Simulation summary

At the r2SCAN level, H1 Te1 Th1 [No. 129] shows a bulk modulus of 80 GPa.